DFT results

r2SCAN run on Sr3UN4 (space group P2/c) finished: mean electron mass = 8.90 m_e
SCAN run on C₁₈H₁₀Cl₂N₂ (space group P2₁/c) (remark: doubtful) finished: mean electron mass = 3.44 m_e
HSE06 run on GdY₃O₄F₄ (space group Cm) (remark: doubtful) finished: mean electron mass = 1.24 m_e
r²SCAN+rVV10 run on C₆H₁₈F₄O₂P₂Si (space group P2₁/c) finished: mean electron mass = 0.65 m_e
r2SCAN run on Ba₅Mo₂N₇ (space group P-1) finished: mean electron mass = 1.50 m_e
r²SCAN+rVV10 run on ordered Mg₀.₅Zn₀.₅Br₂ (space group C2/m) finished: mean electron mass = 0.39 m_e
r²SCAN+U run on NaCaUBr6 (space group P-31c) finished: mean electron mass = 2.80 m_e
r2SCAN run on ordered Sr₀.₅Ca₀.₅RuO₄ (space group P-3m1) finished: mean electron mass = 6.60 m_e
mBJ run on Al2Ga2N3P (space group Pm) finished: mean electron mass = 0.26 m_e
r²SCAN+rVV10 run on CdGa2Br2Cl2 (space group C2/m) finished: mean electron mass = 0.53 m_e
PBEsol run on PbLaO₂Br (space group I4mm) finished: mean electron mass = 0.43 m_e
r2SCAN run on CsTlCu₂I₄ (space group I222) finished: mean electron mass = 1.60 m_e
r2SCAN run on SrEu(CN₂)Cl₂ (space group Cm) finished: mean electron mass = 0.63 m_e
r2SCAN run on HgAlSbTe (space group R3m) finished: mean electron mass = 0.05 m_e
r²SCAN+rVV10 run on KAuSe₅ (space group Ibam) finished: mean electron mass = 0.56 m_e
PBEsol run on LuInW₂O₈ (space group P-3m1) (remark: doubtful) finished: mean electron mass = 1.24 m_e
r2SCAN run on Sr2GaIrO6 (space group P21/c) finished: mean electron mass = 2.60 m_e
r2SCAN run on RbCsSc2S4 (space group P-6m2) finished: mean electron mass = 0.64 m_e
r2SCAN run on K₃NbO(PO₄)₂ (space group P2₁/c) finished: mean electron mass = 2.70 m_e
r2SCAN run on aluminate sodalite Cd₄Al₆O₁₂Te finished: mean electron mass = 0.36 m_e
PBEsol run on ordered Mg₀.₅Cd₀.₂₅Hg₀.₂₅Te (space group I-4), biaxial ε∥ = -1.5%, (001) plane finished: mean electron mass = 0.11 m_e
LDA run on Ga₂AlAsS₃ (space group Cm) finished: mean electron mass = 0.16 m_e
r²SCAN+rVV10 run on Rb₂CdPH (space group P2₁/m) finished: mean electron mass = 0.41 m_e
HSE06 run on ordered Cd₀.₆Zn₀.₄Se₀.₈Te₀.₂ (space group R3m) finished: mean electron mass = 0.11 m_e
optPBE-vdW run on AlNbO4 (space group P21212) (remark: doubtful) finished: mean electron mass = 1.34 m_e
r2SCAN run on InNbB₂O₆ (space group Pmn2₁) finished: mean electron mass = 0.86 m_e
r²SCAN+rVV10 run on RbTiCl₅ (space group Imm2) finished: mean electron mass = 15.00 m_e
r²SCAN+rVV10 run on BiCuTe₂ (space group Pnma) finished: mean electron mass = 0.34 m_e
r²SCAN+rVV10 run on Sb₆O₅F₈ (space group P1) finished: mean electron mass = 2.30 m_e
r²SCAN+rVV10 run on Y(SH)₂I (space group P2₁/m) finished: mean electron mass = 0.77 m_e
r²SCAN+U+rVV10 run on CaCo₂Mn₄O₁₂ (space group C2) finished: mean electron mass = 2.20 m_e
r²SCAN+rVV10 run on Ac₂NpN₂Te₂ (space group C2/m) finished: mean electron mass = 0.24 m_e